Simulation summary

With AM05, we obtain for Hf3TiRh4Bi4 [P-43m] a compression modulus of 140 GPa.

Calculations on C12H12ClNO5 [P21, monoclinic] with r2SCAN+rVV10 yield a calculated direct gap E_g^dir of 3.73 eV.